Computed values

## W3Si2 (space group P4/mbm), under biaxial strain of -1% in the (001) plane
vdW-DF-cx results
remark: doubtful
density of states within about 0.2 eV of the Fermi level: 0.492 states/eV per atom

## Hg2NbF6 (space group P-31m), (10-10)-oriented surface, 8.7 Å thick layer
DFT-HSE06 results
density of states within about 0.2 eV of the Fermi level: 0.116 states/eV per atom

## Ba2Mg2Ga (space group C2/c), (010) surface, 11.1 Å film
r2SCAN+D3(BJ) results
density of states within about 0.2 eV of the Fermi level: 0.745 states/eV per atom

## full-Heusler Co2FeSn
r2SCAN+SOC results
density of states within about 0.2 eV of the Fermi level: 0.155 states/eV per atom
largest spin moment on one atom: 3.161 μB
largest orbital moment on one atom, in size: 0.049 μB